We ran r2SCAN+rVV10 on tetragonal Ca2ScAsS2 (I4/mmm) and found that its volume of the unit cell (60 atoms) is 1315 Å³.
We ran LDA on ScN (Fm-3m) and found that its conventional cell volume is 87.28 Å³ and its number of formula units Z is 4.
When trigonal FeNiTe2 (P-3m1) is calculated with MACE-MPA-0 (machine-learned potential), the unit-cell volume (4 atoms) is 74.74 Å³.
When tetragonal Mg2PbZnSe4 (I-42m) is calculated with r2SCAN, the unit cell volume is 449.8 Å³ and the number of atoms in the cell is 16.
We ran PBE on Hf2Co3Al (P63/mmc) and found that its unit cell volume (Z = 2) is 169.9 Å³ and its volume per atom is 14.16 Å³.
When trigonal SnSi5 (P3m1) is calculated with GFN1-xTB (tight binding), the unit cell volume is 282.4 Å³, the number of formula units Z is 2 and the volume per atom is 23.53 Å³.
When Mg2SeTe (R-3m) is calculated with WC, the cell volume V (hexagonal axes) is 282.2 Å³, the number of formula units Z is 3 and the volume per atom is 23.51 Å³.
When monoclinic Sc2SbAsS6 (Pm) is calculated with rVV10, the cell volume V (10 atoms) is 229.7 Å³.
When tetragonal Ti2CuAl (P4/mmm) is calculated with PBEsol, the unit cell volume (Z = 2) is 118.3 Å³.
We ran r2SCAN on Ru2CuAl6 (C2/m) and found that its unit-cell volume (Z = 2) is 248.1 Å³.
When ScVTa2O8 (Imm2) is calculated with PBEsol, the cell volume (24 atoms) is 273.5 Å³.
When trigonal ZnSbP (P3m1) is calculated with rVV10, the unit cell volume is 64.38 Å³, the number of formula units Z is 1 and the volume per atom is 21.46 Å³.
When 2H-PbI2 (P-3m1) is calculated with r2SCAN+rVV10, the unit-cell volume is 127.0 Å³, the number of atoms in the cell is 3 and the volume per atom is 42.34 Å³.
When zinc-blende indium monoantimonide (F-43m) is calculated with r2SCAN+rVV10, the unit-cell volume is 277.2 Å³, the number of atoms in the cell is 8 and the volume per atom is 34.65 Å³.
When monoclinic YSbO4 (P2/c) is calculated with r2SCAN, the cell volume V (Z = 2) is 151.4 Å³.
We ran PBEsol on trigonal SrSn2Ge2 (P-3m1) and found that its volume of the unit cell is 135.8 Å³ and its number of formula units Z is 1.